With r²SCAN, we obtain for Ra5Ta4O15 in P-3m1 a unit cell volume (Z = 1) of 361.9 Å³.
Calculations on Ti$_{5}$Co$_{4}$Cu in P4/mmm, #123 with r²SCAN yield a unit cell volume of 135.5 Å³ and a number of formula units Z of 1.
Calculations on CuGe$_{2}$As$_{3}$ in Cm, #8 with PET-OMat-S (machine-learned potential) yield a unit cell volume (Z = 2) of 275.2 Å³ and a volume per atom of 22.93 Å³.
With LDA, we obtain for Sc$_{3}$Ir$_{2}$Zn in P4/mmm, #123 a unit cell volume (6 atoms) of 97.99 Å³.
With r²SCAN, we obtain for V6MnIn in Pm-3 a unit cell volume of 112.9 Å³ and a number of formula units Z of 1.
With revPBE, we obtain for Na$_{2}$CdGe$_{2}$S$_{6}$ in Cc, #9 (remark: it relaxed far from the starting structure) a unit cell volume of 1259 Å³, a number of formula units Z of 4 and a volume per atom of 28.62 Å³.
With HSE, we obtain for CdAl$_{4}$P$_{4}$Te in R3m, #160 a unit cell volume (hexagonal axes) of 682.3 Å³ and a number of atoms in the cell of 30.
With HSE, we obtain for orthorhombic SiSe$_{2}$ in Ibam, #72 a unit cell volume (Z = 4) of 426.6 Å³ and a volume per atom of 35.55 Å³.
With r²SCAN, we obtain for SnS$_{2}$ in P4$_{2}$/mnm, #136 a unit cell volume of 141.1 Å³ and a number of formula units Z of 2.
Calculations on Sc6InGaN8 in Immm with LDA yield a unit cell volume of 347.4 Å³, a number of atoms in the cell of 32 and a volume per atom of 10.86 Å³.
With GGA-PBE, we obtain for luzonite-type InGa3P4 in P-43m a unit cell volume of 177.7 Å³ and a number of formula units Z of 1.
Calculations on WMoTe$_{4}$ in C2/m, #12 with PBE+D3(BJ) yield a unit cell volume of 580.8 Å³, a number of formula units Z of 4 and a volume per atom of 24.20 Å³.
Calculations on Na2Li2ZrS3O in Cm with MACE-MPA-0+D3(BJ) (machine-learned potential) yield a unit cell volume (18 atoms) of 307.5 Å³.
Calculations on Ni in Fm-3m with GGA-PBE yield a unit cell volume (4 atoms) of 43.34 Å³ and a volume per atom of 10.84 Å³.
Calculations on Sr$_{2}$RhCdN in P4/mmm, #123 with MS0 yield a unit cell volume of 115.4 Å³ and a number of formula units Z of 1.
With MACE-MPA-0 (machine-learned potential), we obtain for HfCoNi$_{2}$Si$_{4}$ in Pm, #6 a unit cell volume of 105.6 Å³ and a number of atoms in the cell of 8.
Calculations on ZnIn$_{3}$As$_{3}$Te in Cm, #8 with r2SCAN+rVV10 yield a unit cell volume of 449.8 Å³ and a number of atoms in the cell of 16.
With Stillinger-Weber (force field), we obtain for Cd2HgZn3Te6 in P3m1 a unit cell volume of 371.7 Å³ and a number of atoms in the cell of 12.
With r²SCAN, we obtain for MoMn2P12 in C2/c a unit cell volume of 868.8 Å³ and a number of formula units Z of 4.
Calculations on MgCd$_{3}$SeS$_{3}$ in Amm2, #38 with MN15 yield a unit cell volume of 401.9 Å³ and a number of formula units Z of 2.
Calculations on Cu$_{4}$PdO$_{8}$ in F-43m, #216 with r²SCAN yield a unit cell volume (Z = 4) of 576.5 Å³.
With HISS, we obtain for Lu$_{6}$IrO$_{12}$ in R-3, #148 a unit cell volume (hexagonal axes, Z = 3) of 724.6 Å³.
Calculations on half-Heusler HoPdSb with GGA-PBE yield a unit cell volume of 284.9 Å³ and a number of formula units Z of 4.
Calculations on Na3AuTe2 (sodium gold telluride) in No. 214 with GGA-PBEsol yield a unit cell volume of 1437 Å³ and a number of atoms in the cell of 48.